Simulation summary

With PBEsol, we obtain for PbAgPtMn in F-43m, cubic (remark: another spin order may be lower) a net moment per formula unit of 4.29 μB.

Calculations on LuCu2Si2 in I4/mmm with r²SCAN yield a net moment per formula unit of 0.00 μB.